DFT results

AgCuGa2O4 [P-6m2] by r2SCAN → Cu–O nearest-neighbor distance 1.85 Å, Ga–O nearest-neighbor distance 1.99 Å, Ag–O nearest-neighbor distance 2.10 Å
PtNiMnNb [Pmmm, No. 47] by r2SCAN → Nb–Mn nearest-neighbor distance 2.67 Å, Ni–Pt nearest-neighbor distance 2.67 Å